DFT results

When Pr$_{2}$PdO$_{4}$ in I4/mmm is calculated with r2SCAN (remark: 4f moments left out), the magnetic moment per formula unit is 0.00 μB. When LaIr$_{2}$O$_{6}$ in P$\bar{3}$1m is calculated with r2SCAN, the magnetic moment is 0.00 μB/formula unit. When Cs2CrBrCl5 in Fmm2 is calculated with r2SCAN+U+rVV10, the total spin moment is 2.00 μB per formula unit. We ran r2SCAN+rVV10 on CuHg$_{2}$GaTe$_{4}$ in Pmn2$_{1}$ and found that its total magnetic moment is 0.00 μB per formula unit. When Bi2Ge2As2Se3 in P-3m1 is calculated with r2SCAN+D4, the total magnetic moment per formula unit is 0.00 μB. When TiCr$_{2}$S$_{6}$ in C2/m is calculated with r2SCAN+rVV10 (remark: another spin order may be lower), the total spin moment is 4.47 μB per formula unit. When Lu$_{5}$Se$_{6}$S$_{2}$ in P4$_{3}$32 is calculated with r2SCAN+rVV10, the total magnetic moment is 0.00 μB per formula unit. We ran r2SCAN on BaHf$_{2}$O$_{5}$ in Fddd and found that its total magnetic moment is 0.00 μB per formula unit. When CaMo$_{2}$O$_{4}$ in I4$_{1}$/amd is calculated with PBEsol+SOC, the net magnetic moment is 0.00 μB/formula unit. When MnPtCo$_{4}$ in Cmmm is calculated with AM05 (remark: another spin order may be lower), the total magnetic moment per formula unit is 10.19 μB. When TiNb$_{4}$C$_{4}$ in I4/m is calculated with OFR2, the total magnetic moment is 0.00 μB per formula unit. We ran r2SCAN+rVV10 on Bi$_{10}$Se$_{3}$ in R$\bar{3}$m and found that its magnetic moment is 0.00 μB/formula unit. When Fe$_{2}$CrGe in F$\bar{4}$3m is calculated with r2SCAN, the total spin moment is 1.98 μB/formula unit. We ran r2SCAN on Hf$_{2}$N$_{2}$Te in I4/mmm and found that its total magnetic moment is 0.00 μB/formula unit. We ran PBEsol+SOC on MnPtAg in I4mm (remark: another spin order may be lower) and found that its net magnetic moment is 4.04 μB per formula unit. We ran PBE on LaFePtGe$_{2}$ in I$\bar{4}$m2 (remark: another spin order may be lower) and found that its net moment is 2.4 μB/formula unit. When Rb$_{2}$GeS$_{3}$ in C2/m is calculated with HSE06+D3, the total magnetic moment per formula unit is 0.00 μB. We ran r2SCAN+U on K2PuCl4F2 in P-1 and found that its magnetic moment is 4.00 μB per formula unit. We ran HSE06 on half-Heusler TiPdSn in F-43m and found that its net magnetic moment is 0.00 μB/formula unit. When Pt$_{5}$Ni$_{4}$ in C2/m is calculated with PBEsol, the net moment is 4.15 μB/formula unit. When Bi$_{7}$Ni$_{2}$Fe$_{3}$O$_{18}$ in P3 is calculated with r2SCAN+U, the total spin moment is 0.00 μB per formula unit. When Sr$_{2}$AuO$_{2}$Cl in R$\bar{3}$m is calculated with r2SCAN, the net moment is 0.00 μB/formula unit. We ran r2SCAN on LaCoAl$_{4}$ in Pmma and found that its total magnetic moment is 0.00 μB/formula unit. We ran r2SCAN+rVV10 on K$_{6}$ZnS$_{4}$ in P6$_{3}$mc and found that its total magnetic moment is 0.00 μB per formula unit.